Calculations on AsCu3P in I4mm with r2SCAN+rVV10 yield a cell volume of 149.3 Å³, a number of formula units Z of 2 and a volume per atom of 14.93 Å³.
Calculations on BaFLiS in Cmcm with DFT-HSE06 yield a cell volume (Z = 4) of 311.5 Å³.
With vdW-DF3-opt1, we obtain for CdMg2S2Se2Zn in Cm a cell volume of 383.3 Å³ and a number of atoms in the cell of 16.
With r2SCAN+U, we obtain for Np3O9Rb in P1 a cell volume (13 atoms) of 231.5 Å³.
Calculations on MgN8Si4Zn3 in P1 with DFT-PBEsol yield a cell volume of 165.6 Å³ and a number of formula units Z of 1.
With r2SCAN+rVV10, we obtain for Ge2Te3 in R-3 a cell volume (hexagonal axes) of 4070 Å³ and a number of formula units Z of 24.
Calculations on Al9Ni4Pt2 in R3 with MACE-MPA-0 (machine-learned potential) yield a cell volume (hexagonal axes, Z = 3) of 662.3 Å³.
Calculations on ScCr2Ge2 in I4/mmm with DFT-r2SCAN yield a cell volume of 168.3 Å³, a number of atoms in the cell of 10 and a volume per atom of 16.83 Å³.
With DFT-PBEsol, we obtain for Al2BaHfO6 in P4/mmm a cell volume of 103.2 Å³ and a number of atoms in the cell of 10.
Calculations on LiH5TeO6 in P1 with DFT-r2SCAN yield a cell volume of 107.5 Å³ and a number of formula units Z of 1.
Calculations on cubic LaAlO3 in Pm-3m with WC yield a cell volume of 53.98 Å³ and a number of formula units Z of 1.
With DFT-PBE, we obtain for O8VW3 in Cmmm (remark: doubtful) a cell volume of 264.4 Å³ and a number of formula units Z of 2.
Calculations on ClLiOPb in C2/m with DFT-HSE06 yield a cell volume (16 atoms) of 331.5 Å³.
Calculations on AgAuLa in P-62m with DFT-r2SCAN yield a cell volume (9 atoms) of 217.3 Å³.
Calculations on MnCoFe6Ni16 in Cmmm with DFT-r2SCAN yield a cell volume of 527.5 Å³, a number of formula units Z of 2 and a volume per atom of 10.99 Å³.
With rev-vdW-DF2, we obtain for Sn3Si2C3 in P3m1 a cell volume (Z = 1) of 133.9 Å³.
Calculations on In4AlP2Sb3 in R3m with HISS yield a cell volume (hexagonal axes) of 881.5 Å³, a number of atoms in the cell of 30 and a volume per atom of 29.38 Å³.
With PET-OMAD-S (machine-learned potential), we obtain for Lu2SiZn3 in Fmmm a cell volume (Z = 8) of 853.6 Å³.
With DFT-r2SCAN, we obtain for NiO6Ta2 in P42/mnm a cell volume (18 atoms) of 203.0 Å³ and a volume per atom of 11.28 Å³.
With DFT-HSE06, we obtain for Ag2In2Se3Te in C2 a cell volume (16 atoms) of 475.0 Å³.
With DFT-PBEsol, we obtain for α-KHF2 in I4/mcm a cell volume of 212.4 Å³ and a number of atoms in the cell of 16.
Calculations on Ge2IrNiPd2 in P-4m2 with DFT-PBEsol yield a cell volume of 85.73 Å³ and a number of formula units Z of 1.
With DFT-r2SCAN, we obtain for CCa2 in Fm-3m a cell volume (12 atoms) of 244.8 Å³.
Calculations on HgPb3Se2Te2 in R-3m with DFT-r2SCAN yield a cell volume (hexagonal axes) of 729.5 Å³, a number of atoms in the cell of 24 and a volume per atom of 30.40 Å³.